First-principles data

[r2SCAN] CuAu6Ga2 (C2/m): states at Fermi level with spin-orbit coupling = 0.29 per eV per atom
[r2SCAN] PtIr2V3 (P4/mmm): states at Fermi level with spin-orbit coupling = 0.90 per eV per atom, cohesive energy with spin-orbit coupling = 5.89 eV/atom
[r2SCAN] CuYbAs2 (P4/nmm): states at Fermi level with spin-orbit coupling = 1.12 per eV per atom
[r2SCAN] Mo4Ta3Ti2 (P-3m1): states at Fermi level with spin-orbit coupling = 1.05 per eV per atom
[r2SCAN] Ga3Ni4Hf (P4/mmm): states at Fermi level with spin-orbit coupling = 0.47 per eV per atom
[r2SCAN] Zn2Au7 (P-3m1): states at Fermi level with spin-orbit coupling = 0.29 per eV per atom
[r2SCAN] NbTa2Ti (P4/mmm): states at Fermi level with spin-orbit coupling = 1.40 per eV per atom, cohesive energy with spin-orbit coupling = 6.46 eV/atom
[r2SCAN] ZrCoNiSn (F-43m): states at Fermi level with spin-orbit coupling = 0.41 per eV per atom
[r2SCAN] Ta3BC2 (I4/mmm): states at Fermi level with spin-orbit coupling = 0.30 per eV per atom, cohesive energy with spin-orbit coupling = 8.02 eV/atom
[r2SCAN] Mn4Sb3Te (P-6m2): states at Fermi level with spin-orbit coupling = 0.36 per eV per atom
[r2SCAN] NiPd4Pt2 (Cmmm): states at Fermi level with spin-orbit coupling = 1.05 per eV per atom
[r2SCAN] Hf2InP (R3m): states at Fermi level with spin-orbit coupling = 0.42 per eV per atom